| Compound | Space group | Functional | Result |
|---|---|---|---|
| NiBiO3 | R3c | DFT (r2SCAN) | cell volume (hexagonal axes) 338.0 Å³; number of formula units Z 6 |
| NiPdGe2 | P21/m | DFT (PBE) | unit cell volume 121.6 Å³; number of formula units Z 2 |
| Li3H2 | R-3m | rev-vdW-DF2 | unit cell volume (hexagonal axes, Z = 3) 153.5 Å³ |
| TlHP2O7 | P21/c | r2SCAN+rVV10 | unit cell volume 587.0 Å³; number of formula units Z 4 |